MACE-MPA-0 (machine-learned potential) gives β-PdBi a unit cell volume (32 atoms) of 701.0 Å³.
PET-OMat-S (machine-learned potential) predicts that hexagonal diamond tin has a unit cell volume of 147.1 Å³, a number of atoms in the cell of 4 and a volume per atom of 36.79 Å³.
SevenNet-0 (machine-learned potential) gives AgPt2Fe [No. 123] a unit cell volume of 60.23 Å³ and a number of formula units Z of 1.
PET-OMat-S (machine-learned potential) gives PtCoRuSi6 [No. 44] a unit cell volume (18 atoms) of 261.6 Å³ and a volume per atom of 14.54 Å³.
hybrid DFT (HSE06) gives SnAgSb [No. 216] a unit cell volume (12 atoms) of 316.6 Å³ and a volume per atom of 26.38 Å³.
r2SCAN+rVV10 predicts that TlP15 [No. 2] has a unit cell volume of 721.6 Å³ and a number of formula units Z of 2.
GFN1-xTB (tight binding) predicts that Ga4As3Sb [No. 25] has a unit cell volume of 202.3 Å³ and a number of formula units Z of 1.
OFR2 gives Pd2BiTe [P-6m2] a unit cell volume of 86.89 Å³ and a number of formula units Z of 1.
DFT (r2SCAN) predicts that SrPtS3 [Pnma] has a unit cell volume (20 atoms) of 414.0 Å³.
DFT (r2SCAN) predicts that Cd2C [Fm-3m] has a unit cell volume of 199.7 Å³ and a number of formula units Z of 4.
DFT (r2SCAN) gives Al3AuAgSr [No. 194] a unit cell volume of 239.8 Å³ and a number of formula units Z of 2.
DFT (r2SCAN) predicts that Cd2PI [No. 122] has a unit cell volume (Z = 4) of 515.8 Å³ and a volume per atom of 32.24 Å³.
r2SCAN+rVV10 gives InSb2Se [No. 160] a unit cell volume (hexagonal axes, Z = 3) of 343.3 Å³.
PET-OMat-S (machine-learned potential) gives GaZnTiMg [No. 47] a unit cell volume of 65.68 Å³, a number of formula units Z of 1 and a volume per atom of 16.42 Å³.
DFT (r2SCAN) predicts that Ir3HfB4 [No. 176] has a unit cell volume of 174.4 Å³ and a number of formula units Z of 2.
PET-OMat-S+D3(BJ) (machine-learned potential) predicts that Cd3Zn2S3Te2 [I-4m2] has a unit cell volume of 525.6 Å³, a number of atoms in the cell of 20 and a volume per atom of 26.28 Å³.
BEEF-vdW gives SrIrFeGe2 [I-4m2] (remark: doubtful) a unit cell volume of 190.3 Å³, a number of atoms in the cell of 10 and a volume per atom of 19.03 Å³.
r2SCAN+rVV10 predicts that ZnIr2Te4 [Fd-3m] has a unit cell volume (56 atoms) of 1402 Å³.
r2SCAN+rVV10 predicts that Mg3K2Cs2F10 [No. 139] has a unit cell volume of 498.1 Å³ and a number of formula units Z of 2.
PET-OMat-S (machine-learned potential) gives NbTi5C2As2 [No. 38] a unit cell volume of 280.3 Å³, a number of formula units Z of 2 and a volume per atom of 14.01 Å³.
DFT (r2SCAN) gives FeMn2Ge [No. 123] a unit cell volume (4 atoms) of 52.56 Å³.
DFT (r2SCAN) gives InSnTe2 [P4/mmm] a unit cell volume (Z = 1) of 125.3 Å³ and a volume per atom of 31.32 Å³.
SevenNet-0 (machine-learned potential) gives NbVO4 [I41md] a unit cell volume (Z = 4) of 280.1 Å³.
optB86b-vdW predicts that Ti4PbCl4 [No. 164] has a unit cell volume (9 atoms) of 187.9 Å³.
optB88-vdW gives Ca4N2BrI [No. 166] a unit cell volume (hexagonal axes) of 512.7 Å³ and a number of formula units Z of 3.
DFT (r2SCAN) gives Cu2Pd3 [No. 166] a unit cell volume (hexagonal axes, 15 atoms) of 205.5 Å³.
PET-MAD-S 1.6 (machine-learned potential) gives RuY2F2 [No. 139] a unit cell volume (10 atoms) of 161.8 Å³ and a volume per atom of 16.18 Å³.
DFT-PBEsol gives InZr4MgC2 [No. 187] a unit cell volume (8 atoms) of 146.2 Å³.
MACE-MPA-0 (machine-learned potential) predicts that strontium titanate (SrTiO3) [No. 161] has a unit cell volume (hexagonal axes, Z = 6) of 371.0 Å³ and a volume per atom of 12.37 Å³.
PET-OMat-S (machine-learned potential) predicts that FeMn2Ge3 [No. 65] has a unit cell volume (12 atoms) of 178.4 Å³ and a volume per atom of 14.87 Å³.
PET-OMat-S (machine-learned potential) predicts that PbFe2Ca3O9 [No. 164] (remark: doubtful: it relaxed to a cell whose proportions differ from the given one's by over 8%) has a unit cell volume (15 atoms) of 191.9 Å³ and a volume per atom of 12.80 Å³.
hybrid DFT (HSE06) gives Hg3MgS4 [Amm2] a unit cell volume of 403.0 Å³, a number of formula units Z of 2 and a volume per atom of 25.19 Å³.